First-principles data

formula & space group & theory & result \\
\hline
Zr-Re-Pd compound Zr$_{2}$RePd & Fm$\bar{3}$m, cubic & r2SCAN+rVV10 & volume of the unit cell 287.2 Å³; number of formula units Z 4 \\
C$_{14}$H$_{16}$MgN$_{2}$O$_{12}$ & P$\bar{1}$, triclinic & r2SCAN+rVV10 & volume of the unit cell 415.8 Å³; number of formula units Z 1 \\
TlSH & Cmcm, orthorhombic & r²SCAN & volume of the unit cell (12 atoms) 267.5 Å³; volume per atom 22.29 Å³ \\
Eu-Cu-Zn compound Eu$_{2}$CuZn & R3m, rhombohedral & r2SCAN+D3(BJ) & volume of the unit cell (hexagonal axes) 325.5 Å³; number of atoms in the cell 12 \\
Pb$_{2}$HgTe$_{2}$Cl$_{2}$ & C2/m, monoclinic & LDA & volume of the unit cell 395.5 Å³; number of formula units Z 2 \\
β-iron(II) selenide & P4/nmm, tetragonal & r2SCANh & volume of the unit cell 91.36 Å³; number of formula units Z 2; volume per atom 22.84 Å³ \\
Li-Ti-Ir-Al compound LiTiIrAl & F$\bar{4}$3m, cubic & r²SCAN & volume of the unit cell 224.5 Å³; number of formula units Z 4 \\
vanadium mercury boride V$_{9}$Hg$_{2}$B$_{16}$ & R$\bar{3}$m, rhombohedral & r²SCAN & volume of the unit cell (hexagonal axes) 724.9 Å³; number of formula units Z 3 \\
Pa-Mg-Ir compound Pa$_{2}$MgIr$_{2}$ & P4/mbm, tetragonal & r²SCAN & volume of the unit cell (Z = 2) 210.7 Å³ \\
Rb3K2LiBi2 & R-3m & mBEEF & volume of the unit cell (hexagonal axes, 24 atoms) 1017 Å³ \\
GeN & P21/m & r²SCAN & volume of the unit cell 1078 Å³; number of atoms in the cell 80; volume per atom 13.47 Å³ \\
zirconium niobium carbide ZrNbC$_{2}$ & R$\bar{3}$m, rhombohedral & r²SCAN & volume of the unit cell (hexagonal axes, Z = 3) 145.0 Å³ \\
rocksalt yttrium monoxide & - & r²SCAN & volume of the unit cell 110.3 Å³; number of formula units Z 4 \\
ZrTiO$_{4}$Br$_{4}$ & C2, monoclinic & HSE06+D3(BJ) & volume of the unit cell 428.1 Å³; number of formula units Z 2 \\
Ni-Pt-Ag-Bi compound NiPt$_{2}$Ag$_{3}$Bi$_{6}$ & R$\bar{3}$, rhombohedral & PET-OMat-S (machine-learned potential) & volume of the unit cell (hexagonal axes) 887.7 Å³; number of formula units Z 3 \\
Si2GeSn & P3m1 & WC & volume of the unit cell (4 atoms) 97.67 Å³ \\